First-principles data

WV₂C (space group Cmcm), +3% axial strain in the [100] direction / PBEsol / electronic density of states near the Fermi level (within about 0.2 eV) 0.485 states/eV per atom / E_strain 10.55 meV atom⁻¹ / σ (uniaxial, tension positive) 10.26 GPa
TaNb14V (space group P4/mmm) / r2SCAN / unsigned on-site spin magnetic moment (V, w/ SOC) 1.77 μ_B
BiSc(BO3)2 (space group R-3), B vacancy / r2SCAN with HSE06 band edges (remark: further charges may be stable) / unpaired-spin count for q = +2 1 / unpaired-spin count for q = +1 0.00 / unpaired-spin count for q = -3 0.00
VCo3Te4 (space group P-43m) / PBEsol / min. optical phonon freq. at Γ (imag. as negative) 65.18 cm⁻¹
La₃InCrS₇ (space group P1) / r2SCAN / vibrational free energy F_vib at T = 50 K 33 meV atom⁻¹ / vibrational free energy F_vib at T = 100 K 29 meV atom⁻¹ / vibrational free energy F_vib at T = 200 K 10 meV atom⁻¹ / vibrational free energy F_vib at T = 298 K -20 meV atom⁻¹ / vibrational free energy F_vib at T = 600 K -153 meV atom⁻¹ / vibrational free energy F_vib at T = 1000 K -389 meV atom⁻¹
Fm-3m Pd(110) on Pnma LaYO3(100) / r2SCAN+rVV10 / shortest film–substrate distance 2.05 Å / interface dipole 0.996 eV
(100) Na₆MgTi₃Si₂O₈(PO₄)₄ surface (space group P1) / r2SCAN+rVV10 (remark: perhaps lowered by a distortion) / surface energy 1.18 J m⁻²
Au₆Al₂Sn (space group C2/m) / r2SCAN / real part of the dielectric function at 633 nm -18 / absorptive part ε_2 of the complex permittivity for 633 nm light 17
(001) Ca₂TiO₄ surface (space group Pbam) / r2SCAN / surface energy 1.05 J m⁻²
KLuS₂ (space group R-3m) / PBEsol / electron band mass 0.49 m₀
HfMnRh6 (space group P4/mmm) / r2SCAN / ω_p 4.01 eV / Fermi velocity v_F (rms) 3.16 ×10⁵ m/s / electrical resistivity times electron MFP 10.9 ×10⁻¹⁶ Ω m² / lowest free-carrier plasma energy 3.90 eV / Drude plasma energy (maximum over directions) 4.20 eV / resistivity–mean free path product along the best axis 9.69 ×10⁻¹⁶ Ω m²
γ-CuI (space group F-43m) / DD-RSH-CAM with spin-orbit coupling / calculated band gap E_g 3.61 eV; vs expt.: band gap 3.0 eV (approximate)
CeCrGe₃ (space group P6₃/mmc) / r2SCAN / atomization energy per atom 4.28 eV atom⁻¹ / mass per unit volume 7.09 g/cm3
HfAs₂O₇ (space group P2₁/c), Cl incorporated on the O sublattice (Cl_{O}), Wyckoff position 4e (0.4, 0.22, 0.91), at the chemical potential limit most favorable to the defect / r2SCAN with HSE06 band edges / midgap formation energy 1.75 eV
TlBaSBr (space group R3m) / r2SCAN+rVV10 / energy separation ΔE to the next valence band 0.62 eV
HfZrCoRh (space group F-43m) / r2SCAN / Bader partial charge averaged over Hf sites 1.47 e / Bader partial charge averaged over Zr sites 1.50 e / Bader partial charge averaged over Co sites -1.01 e / Bader partial charge averaged over Rh sites -1.97 e